Task: estimate the r2SCAN result for AgAsCu2S4 [I-42m, #121].
Answer: net magnetic moment 0.00 μB/formula unit

Task: estimate the rSCAN result for HfO8Ti2W [Cmmm, #65] (remark: doubtful: the run may have ended in a false, metastable or unconverged electronic or spin state; another spin order may be lower).
Answer: magnetic moment 0.76 μB/formula unit

Q: What does r2SCAN give for YAuAs [P63/mmc]?
A: The magnetic moment per formula unit is 0.00 μB.

Task: estimate the HISS result for Mn6Fe6CoNi2 [Cm] (remark: another spin order may be lower).
Answer: magnetic moment 30.73 μB/formula unit

Q: What does r2SCAN+rVV10 give for K2C2O4·H2O [C2/c, #15]?
A: The magnetic moment is 0.00 μB/formula unit.

Q: What does r2SCAN give for BaCaS2 [P-3m1, #164]?
A: The magnetic moment is 0.00 μB/formula unit.

Q: What does r2SCAN+rVV10 give for BaAg2SnS4 [I222]?
A: The net moment per formula unit is 0.00 μB.

Task: estimate the r2SCAN result for GeHf4Si3 [P21/m, #11].
Answer: total magnetic moment 0.00 μB per formula unit

Q: What does r2SCAN give for B2Ge2O7 [C2/m, #12]?
A: The total magnetic moment per formula unit is 0.00 μB.

Q: What does r2SCAN give for Ba2BiLaO6 [C2/m, #12]?
A: The net moment is 0.00 μB/formula unit.

Task: estimate the optB88-vdW result for FeGa5U [P4/mmm, #123].
Answer: total magnetic moment 0.00 μB/formula unit

Task: estimate the r2SCAN result for Ca2O4Ru [I4/mmm, #139].
Answer: total spin moment 2.00 μB/formula unit